Computed values

lanthanum arsenate (LaAsO4) (#141) / DFT-HSE06 / volume of the unit cell 358.8 Å³ / number of atoms in the cell 24
InV2 (#139) / PET-MAD-S 1.6 (machine-learned potential) / unit-cell volume 94.75 Å³ / number of formula units Z 2
CoK5O2S (#123) / r2SCAN+rVV10 / unit cell volume (Z = 1) 233.5 Å³ / volume per atom 25.94 Å³
RhLi4H4 (#87) / DFT-r2SCAN / unit-cell volume (18 atoms) 159.1 Å³ / volume per atom 8.840 Å³